Calculated properties

Compound  Space group  Case  Theory  Remark  Result  experiment
Ti2SnAsTe2  P-4m2  -  HSE06+D3(BJ)  -  electronic DOS in a window of about ±0.2 eV centered on the Fermi energy 0.266 states/eV per atom; G_Hill 55.58 GPa; Young's modulus (Voigt–Reuss–Hill average) 142.3 GPa; elastic modulus C11 155.3 GPa; elastic modulus C12 110.5 GPa; elastic modulus C13 53.57 GPa  -
MgSi2B12  Pnma  point defect N(Si), 4c site (0.08, 0.25, 0.87)  r2SCAN with HSE06 band edges  -  zero-phonon line for hole capture in charge state 0 1.39 eV; Franck–Condon shift for hole capture at charge 0 0.48 eV; average phonon energy ⟨ħω⟩ for hole trapping at a defect of charge 0 62 meV; lower bound on the Huang–Rhys factor S for hole capture in charge state 0 7.6; classical nonradiative hole-trapping barrier (defect charge 0 before capture) 0.44 eV; PL peak position for radiative hole capture by the 0 charge state 0.92 eV  -
MgCd2S3 (magnesium cadmium sulfide)  I-4m2  +1.5% axial strain along [001] at fixed cross-section  PBEsol  -  E_strain 0.921 meV/atom; applied uniaxial stress (σ > 0 for tension) 1.055 GPa  -
MgNb2C (magnesium niobium carbide)  P6_3/mmc  -  r2SCAN  -  main component Vzz of the EFG tensor at Mg -1.63 ×10²¹ V/m²; EFG asymmetry parameter η at the Mg site 0.00; magnitude of the Mg quadrupole coupling constant 7.85 MHz; highest Mg NQR frequency 2.36 MHz; main component Vzz of the EFG tensor at Nb 5.96 ×10²¹ V/m²; EFG asymmetry parameter η at the Nb site 0.00  -
Ca6In3Al  P21/m  -  r2SCAN  -  mean atoms-in-molecules (AIM) charge on Ca 1.25 e; mean atoms-in-molecules (AIM) charge on In -1.75 e; mean atoms-in-molecules (AIM) charge on Al -2.22 e  -
Hf0.52Si0.32La0.16O1.4N0.35 glass  -  -  r2SCAN+rVV10  a learned potential made the glass  cv (harmonic, 500 K) 0.390 J/g·K; cv (harmonic, 600 K) 0.406 J/g·K  -
Ca2RuIr3Ge4 (calcium ruthenium iridium germanide)  P-4m2  -  r2SCAN  -  mean atoms-in-molecules (AIM) charge on Ca 1.45 e; mean atoms-in-molecules (AIM) charge on Ru -0.47 e; mean atoms-in-molecules (AIM) charge on Ir -1.20 e; mean atoms-in-molecules (AIM) charge on Ge 0.29 e  -
intermetallic CaLa3Pt2  Pmc2_1  -  PBEsol  -  electronic DOS in a window of about ±0.4 eV centered on the Fermi energy 0.968 states/eV per atom  -
intermetallic Y5Ru2  C2/c  -  r2SCAN  -  dimensionless electron–phonon coupling (EPC) strength λ 0.50; relative contribution of the three lowest phonon branches to λ 16 %; superconducting critical temperature Tc 0.79 K; anisotropic superconducting transition temperature 0.83 K; Tc (McMillan) 0.90 K; critical temperature Tc estimated with the Allen–Dynes equation 0.92 K  -
In3(PO4)2  I-43d  -  r2SCAN  -  G 23.6 GPa; elastic modulus 64.1 GPa; Poisson's ratio (μ) 0.36; density ρ 5.10 g/cm^3; inverse volume compressibility 74.5 GPa; elastic anisotropy (universal index) 0.73  In3(PO4)2 (cubic): density = 5.12 g/cm³ (calculated from X-ray cell)
ZrO2-Nb2O5-HfO2 glass (molar ratio 70.5:13.6:15.9)  -  -  r2SCAN+rVV10  a learned potential made the glass; this method failed its lab check; its conductivities tend to be low  Allen–Feldman κ at 600 K 1.12 W/(m·K)  -
LaVP2 (lanthanum vanadium phosphide)  Cm  -  r2SCAN+rVV10  -  heat of formation -1.30 eV per atom  -